Crystal, Symmetry, Functional, Real dielectric function ε1(633 nm), Imaginary part of the dielectric function at 633 nm
MnAl2, Cmcm, r2SCAN, -1.9, 27
Rh3Li, "Imm2, no. 44", r2SCAN, -21, 36
SnAgPtPd, "F-43m, no. 216", r2SCAN, -5.6, 6.9
ScCo2, Fd-3m, r2SCAN, -7.0, 22
Sn4AsTeSe2, "P2/m, no. 10", r2SCAN+rVV10, -9.7, 54
Zn4Ni3Mg, "P4/mmm, no. 123", r2SCAN, -3.7, 10
BiAs3, "R-3m, no. 166", r2SCAN+rVV10, 6.7, 22
Au3NiLa4, "Pmm2, no. 25", r2SCAN, -7.1, 14
Y2TiIr2, C2/c, r2SCAN, 3.1, 17
Zn4Au2Y3, "C2/m, no. 12", r2SCAN, -8.5, 11
GaAu2Y, "R-3m, no. 166", r2SCAN, -12, 8.1
GaMg3Sr, "P21/m, no. 11", r2SCAN, -5.3, 28
BiInAu4Sb2, "I4/mmm, no. 139", r2SCAN, -27, 22
Ni7Er3B2, "P63/mmc, no. 194", r2SCAN, -4.7, 23
Cu4Pd, "P42/m, no. 84", r2SCAN, -11, 14
Cd6ZrSc, "P-6m2, no. 187", r2SCAN, -2.9, 15